Computed values

According to r2SCAN, against HSE06's band edges, interstitial hydrogen (H_i) in trigonal KLa2AuO4 [No. 164] has a donor ionization energy of 1.14 eV, an acceptor transition level relative to the valence band maximum of 2.90 eV, an ionisation energy of the defect's deepest level with respect to the closer band edge of 1.14 eV and a ΔE_form(H_i, q = +1, E_F = E_VBM) for a H2 gas reservoir of -1.32 eV.